[r2SCAN] Cr1 Ir2 Zn2 (space group #139): elastic constant (C11) = 274 GPa, elastic constant (C12) = 150 GPa, elastic constant (C13) = 173 GPa, elastic constant (C33) = 214 GPa, elastic constant (C44) = 148 GPa, elastic constant (C66) = 147 GPa
[r2SCAN] ScFe3B2 (space group P6/mmm): elastic constant (C11) = 339 GPa, elastic constant (C12) = 90.9 GPa, elastic constant (C13) = 168 GPa, elastic constant (C33) = 235 GPa, elastic constant (C44) = 120 GPa